Computed values

Q: What does r²SCAN give for Li2(OH)I [Pnma, No. 62]?
A: The root mean square displacement (RMSD) of Li along the crystallographic a axis at 298 K is 0.180 Å, the square root of the b-axis mean-square displacement of Li at 298 K is 0.142 Å, the root mean square atomic displacement (Li, ∥ c, 298 K) is 0.217 Å, the root mean square displacement (RMSD) of O along the crystallographic a axis at 298 K is 0.172 Å, the square root of the b-axis mean-square displacement of O at 298 K is 0.137 Å and the root mean square atomic displacement (O, ∥ c, 298 K) is 0.158 Å.

Q: What does r2SCAN+D4 give for AlIn3N4 [P-43m] (remark: doubtful)?
A: The one-third of the trace of the high-frequency dielectric tensor is 6.760 and the n_avg (long-wavelength limit, mean over directions) is 2.600.

Task: estimate the r2SCAN with HSE06 band edges result for the point defect Vac_{H} in K2MgH4 [I4/mmm, No. 139] (4e (0, 0, 0.15)).
Answer: (+/0) CTL above the VBM 2.70 eV, (+/0) CTL below the CBM 1.82 eV, (0/-) CTL above the VBM 4.16 eV and (0/-) CTL below the CBM 0.35 eV

Task: estimate the r²SCAN result for Nb12Pt3In [Pmmm, No. 47].
Answer: total DOS at the Fermi energy calculated with SOC 1.13 per eV per atom